Simulation summary

| compound | space group | functional | result |
|---|---|---|---|
| PbSi4Ge5 | I-4m2 | SevenNet-0 (machine-learned potential) | conventional cell volume 482.1 Å³; number of formula units Z 2 |
| NbW2Mo | P4mm | PET-OMat-S (machine-learned potential) | conventional cell volume (Z = 1) 66.13 Å³ |
| RuCu | R-3m | DFT (PBEsol) | conventional cell volume (hexagonal axes, Z = 3) 75.63 Å³ |
| HfNb5N6 | P-31m | MACE-MPA-0 (machine-learned potential) | conventional cell volume 133.3 Å³; number of formula units Z 1 |
| PbSrNb2O6 | P4/mmm | DFT (PBE) | conventional cell volume 135.0 Å³; number of formula units Z 1 |
| Cs4Cu3O4 | I-4 | r2SCAN+rVV10 | conventional cell volume 508.6 Å³; number of atoms in the cell 22 |
| Co3GeSi2 | Pnma | r2SCAN meta-GGA | conventional cell volume 288.0 Å³; number of atoms in the cell 24 |
| Mg2CdZnTe4 | P-4m2 | DFT (PBEsol) | conventional cell volume (8 atoms) 257.6 Å³ |